DFT results

formula	space group	system	functional	remark	result
chalcopyrite CdSiSb₂	-	C dopant on a Sb site (C_Sb), at the chemical potential limit most favorable to the defect	r²SCAN+rVV10 with HSE06 band edges	-	formation energy in the 0 charge state with the Fermi level at the valence band maximum 2.92 eV; formation energy in the -1 charge state with the Fermi level at the valence band maximum 2.94 eV
wurtzite beryllium monoxide	P6₃mc	interstitial H (Hᵢ), at the chemical potential limit most favorable to the defect	r²SCAN with HSE06 band edges	-	formation energy in the 0 charge state with the Fermi level at the valence band maximum 4.90 eV; formation energy in the -1 charge state with the Fermi level at the valence band maximum 9.82 eV
Sr₂BiV₃O₁₁	P-1	Pb dopant on a Bi site (Pb_Bi), at the chemical potential limit most favorable to the defect	r²SCAN with HSE06 band edges	-	formation energy in the -1 charge state with the Fermi level at the valence band maximum 2.53 eV
barium zirconium oxide	R-3c	Zr monovacancy (V_Zr), at the chemical potential limit most favorable to the defect	r²SCAN with HSE06 band edges	-	formation energy in the +1 charge state with the Fermi level at the valence band maximum 4.75 eV; formation energy in the 0 charge state with the Fermi level at the valence band maximum 6.08 eV; formation energy in the -1 charge state with the Fermi level at the valence band maximum 7.75 eV; formation energy in the -2 charge state with the Fermi level at the valence band maximum 9.76 eV; formation energy in the -4 charge state with the Fermi level at the valence band maximum 11.69 eV
Ba₂SrAs₄	Fdd2	interstitial H (Hᵢ), at the chemical potential limit most favorable to the defect	r²SCAN+rVV10 with HSE06 band edges	further charges may be stable	formation energy in the +1 charge state with the Fermi level at the valence band maximum 0.47 eV; formation energy in the -1 charge state with the Fermi level at the valence band maximum 1.94 eV
Bi2O3	P21/c	interstitial Bi, in the growth that favours it most	r²SCAN with HSE06 band edges	further charges may be stable	formation energy in the +5 charge state with the Fermi level at the valence band maximum -3.50 eV; formation energy in the +4 charge state with the Fermi level at the valence band maximum -2.22 eV; formation energy in the +3 charge state with the Fermi level at the valence band maximum -2.41 eV
Mg₃HgS₄	P-43m	Hg on the Mg site (Hg_Mg), at the chemical potential limit most favorable to the defect	r²SCAN with HSE06 band edges	-	formation energy in the +2 charge state with the Fermi level at the valence band maximum -0.71 eV; formation energy in the 0 charge state with the Fermi level at the valence band maximum 0.08 eV; formation energy in the -1 charge state with the Fermi level at the valence band maximum 3.91 eV
BaSr₃O₄	Cmmm	interstitial H (Hᵢ), at the chemical potential limit most favorable to the defect	r²SCAN with HSE06 band edges	-	formation energy in the +1 charge state with the Fermi level at the valence band maximum -1.34 eV; formation energy in the -1 charge state with the Fermi level at the valence band maximum 4.82 eV
BaGa₂Se₄	Cccm	Ga on the Se site (Ga_Se), 8k site at (0.25, 0.25, 0.16), growth conditions most favorable to the defect	r²SCAN+rVV10 with HSE06 band edges	further charges may be stable	formation energy in the +3 charge state with the Fermi level at the valence band maximum -0.44 eV; formation energy in the +2 charge state with the Fermi level at the valence band maximum 0.09 eV; formation energy in the +1 charge state with the Fermi level at the valence band maximum 0.64 eV; formation energy in the 0 charge state with the Fermi level at the valence band maximum 2.49 eV; formation energy in the -1 charge state with the Fermi level at the valence band maximum 4.57 eV; formation energy in the -2 charge state with the Fermi level at the valence band maximum 7.39 eV
Hf₃GeO₈	P-43m	Cl dopant on an O site (Cl_O), crystallographic site 4e at (0.2, 0.2, 0.2), synthesis conditions most favoring the defect	r²SCAN with HSE06 band edges	further charges may be stable	formation energy in the +1 charge state with the Fermi level at the valence band maximum -0.57 eV
copper selenophosphate	Pmn2₁	F dopant on a Se site (F_Se), Wyckoff 2a (0, 0.82, 0.14), at the chemical potential limit that most favors the defect	r²SCAN with HSE06 band edges	-	formation energy in the -1 charge state with the Fermi level at the valence band maximum 1.84 eV
CdSiAsP	Cc	As on the P site (As_P), at the chemical potential limit most favorable to the defect	r²SCAN with HSE06 band edges	-	formation energy in the +1 charge state with the Fermi level at the valence band maximum 0.50 eV; formation energy in the 0 charge state with the Fermi level at the valence band maximum 0.02 eV
calcium monoaluminate	P2₁/m	Ca on the Al site (Ca_Al), crystallographic site 2e at (0.35, 0.25, 0.87), synthesis conditions most favoring the defect	r²SCAN with HSE06 band edges	further charges may be stable	formation energy in the 0 charge state with the Fermi level at the valence band maximum 3.23 eV; formation energy in the -1 charge state with the Fermi level at the valence band maximum 4.84 eV
strontium imide	Pnma	Ba dopant on a Sr site (Ba_Sr), at the chemical potential limit most favorable to the defect	r²SCAN with HSE06 band edges	-	formation energy in the +1 charge state with the Fermi level at the valence band maximum 0.19 eV; formation energy in the 0 charge state with the Fermi level at the valence band maximum 0.41 eV
Sr4Se3S	R-3m	La on Sr's site, site 6c at 0 0 0.38, in the growth that favours it most	r²SCAN+rVV10 with HSE06 band edges	further charges may be stable	formation energy in the +1 charge state with the Fermi level at the valence band maximum -2.28 eV; formation energy in the -1 charge state with the Fermi level at the valence band maximum 4.28 eV
ZnAlAsSe	R3m	C on As's site, in the growth that favours it most	r²SCAN with HSE06 band edges	-	formation energy in the 0 charge state with the Fermi level at the valence band maximum 2.44 eV; formation energy in the -1 charge state with the Fermi level at the valence band maximum 2.52 eV
In2Ti2O7	C2/m	Sn on In's site, in the growth that favours it most	r²SCAN with HSE06 band edges	further charges may be stable	formation energy in the +1 charge state with the Fermi level at the valence band maximum -3.08 eV; formation energy in the -1 charge state with the Fermi level at the valence band maximum 4.97 eV
Nb₂Pd₃Se₈	Pbam	Cr dopant on a Nb site (Cr_Nb), at the chemical potential limit most favorable to the defect	r²SCAN with HSE06 band edges	-	formation energy in the +1 charge state with the Fermi level at the valence band maximum 0.98 eV; formation energy in the 0 charge state with the Fermi level at the valence band maximum 0.86 eV; formation energy in the -1 charge state with the Fermi level at the valence band maximum 1.71 eV
SiSe2	P21/c	B on Si's site, site 4e at 0.16 0.15 0.28, in the growth that favours it most	r²SCAN+rVV10 with HSE06 band edges	further charges may be stable	formation energy in the 0 charge state with the Fermi level at the valence band maximum 0.63 eV; formation energy in the -1 charge state with the Fermi level at the valence band maximum 1.70 eV
Ba₂OTe	P4/nmm	N dopant on a Te site (N_Te), at the chemical potential limit most favorable to the defect	r²SCAN+rVV10 with HSE06 band edges	-	formation energy in the +1 charge state with the Fermi level at the valence band maximum 1.45 eV; formation energy in the 0 charge state with the Fermi level at the valence band maximum 2.34 eV; formation energy in the -1 charge state with the Fermi level at the valence band maximum 4.21 eV
platinum disulphide	R-3m	N dopant on a S site (N_S), at the chemical potential limit most favorable to the defect	r²SCAN+rVV10 with HSE06 band edges	-	formation energy in the +1 charge state with the Fermi level at the valence band maximum 3.74 eV; formation energy in the 0 charge state with the Fermi level at the valence band maximum 3.72 eV; formation energy in the -1 charge state with the Fermi level at the valence band maximum 5.10 eV
scandium orthotantalate	Pnc2	Sc monovacancy (V_Sc), at the chemical potential limit most favorable to the defect	r²SCAN with HSE06 band edges	further charges may be stable	formation energy in the +2 charge state with the Fermi level at the valence band maximum 3.31 eV; formation energy in the +1 charge state with the Fermi level at the valence band maximum 4.46 eV; formation energy in the 0 charge state with the Fermi level at the valence band maximum 5.53 eV; formation energy in the -1 charge state with the Fermi level at the valence band maximum 7.25 eV; formation energy in the -3 charge state with the Fermi level at the valence band maximum 10.46 eV
InGa₃N₄	Cm	In on the Ga site (In_Ga), lattice site 2a (0.75 0 0.09), host decomposition products as atomic reservoirs	r²SCAN with HSE06 band edges	-	formation energy in the 0 charge state with the Fermi level at the valence band maximum 0.05 eV
Ca₂BiO₂(AsO₄)	Cmc2₁	As monovacancy (V_As), at the chemical potential limit most favorable to the defect	r²SCAN with HSE06 band edges	further charges may be stable	formation energy in the +2 charge state with the Fermi level at the valence band maximum 2.54 eV; formation energy in the +1 charge state with the Fermi level at the valence band maximum 3.30 eV; formation energy in the 0 charge state with the Fermi level at the valence band maximum 4.70 eV; formation energy in the -1 charge state with the Fermi level at the valence band maximum 6.67 eV; formation energy in the -2 charge state with the Fermi level at the valence band maximum 8.48 eV; formation energy in the -3 charge state with the Fermi level at the valence band maximum 10.64 eV